Calculated properties

When Mg1 Ni14 Pr3 (space group R3m) is calculated with DFT (PBE), the unit cell volume (hexagonal axes, Z = 3) is 773.3 Å³ and the volume per atom is 14.32 Å³. We ran r2SCAN+rVV10 on Be3N2 (space group P-4m2) and found that its unit cell volume (Z = 1) is 34.10 Å³. When Bi1 Sb1 Se3 (space group Cc) is calculated with DFT (PBEsol), the unit cell volume is 538.2 Å³ and the number of formula units Z is 4. We ran DFT (PBEsol) on Ge2 Hf1 (space group Cmcm) and found that its volume of the conventional unit cell (12 atoms) is 209.6 Å³ and its volume per atom is 17.47 Å³. When C5 Pb1 Si4 (space group R3m) is calculated with DFT (PBE), the unit-cell volume (hexagonal axes, 30 atoms) is 358.6 Å³ and the volume per atom is 11.95 Å³. We ran HISS+SOC on Cu1 In1 Pd2 (space group Fm-3m) and found that its unit-cell volume (16 atoms) is 245.5 Å³ and its volume per atom is 15.34 Å³. We ran DFT (PBEsol) on Mo1 P1 (space group P-6m2) and found that its unit-cell volume is 28.26 Å³ and its number of formula units Z is 1. We ran MACE-MPA-0 (machine-learned potential) on ScTaO4 (space group Cmc21) and found that its cell volume V is 312.8 Å³, its number of atoms in the cell is 24 and its volume per atom is 13.03 Å³. When Ga1 O7 Sb1 Sr3 (space group I4mm) is calculated with hybrid DFT (HSE06), the conventional cell volume is 325.2 Å³ and the number of formula units Z is 2. When C₅H₆OS₂ (space group Pna2₁) is calculated with r2SCAN+rVV10, the conventional cell volume (56 atoms) is 598.6 Å³. When stannite-type Cu₂CdSnTe₄ is calculated with DFT (PBE), the unit cell volume is 499.1 Å³ and the number of atoms in the cell is 16. We ran OFR2 on BaAgPO4 (space group P-42c) and found that its unit cell volume (14 atoms) is 269.2 Å³. When hcp Y is calculated with CHGNet 0.3.0 (machine-learned potential), the unit cell volume (2 atoms) is 65.82 Å³. When Hf8 N15 Sc6 (space group I4/m) is calculated with DFT (r2SCAN), the cell volume V is 681.5 Å³ and the number of atoms in the cell is 58. When Cu2Au2SiSe4 (space group I222) is calculated with r2SCAN+D4, the volume of the unit cell (Z = 2) is 398.5 Å³. We ran DFT (r2SCAN) on F6 Li1 Sb1 (space group R-3) and found that its unit cell volume (hexagonal axes, Z = 3) is 304.8 Å³. When wurtzite AlAs (space group P6₃mc) is calculated with GFN1-xTB (tight binding), the cell volume V is 86.76 Å³, the number of formula units Z is 2 and the volume per atom is 21.69 Å³. We ran PET-OMAD-S (machine-learned potential) on Mo3IrPt2 (space group P2/m) and found that its cell volume V is 177.1 Å³ and its number of atoms in the cell is 12. We ran DFT (PBEsol) on Ag1 In2 Sc3 (space group P-3m1) and found that its cell volume V (12 atoms) is 251.7 Å³. When Ce1 Cl2 H1 (space group P6₃/mmc) is calculated with r2SCAN+rVV10, the unit cell volume (Z = 2) is 175.3 Å³. We ran r2SCAN+rVV10 on Al1 As4 Ge2 Li1 (space group I-4) and found that its unit cell volume is 359.4 Å³ and its number of formula units Z is 2. When Br3 H3 Hf3 S2 Te1 (space group Cm) is calculated with HSE06+D3, the unit cell volume is 459.7 Å³ and the number of atoms in the cell is 24. We ran RPBE on B2 RuGa (space group Pm-3m) and found that its volume of the conventional unit cell (2 atoms) is 28.35 Å³ and its volume per atom is 14.17 Å³. When Ag1 Hf1 K1 S3 (space group P2₁/m) is calculated with DFT (r2SCAN), the unit-cell volume (Z = 2) is 281.8 Å³.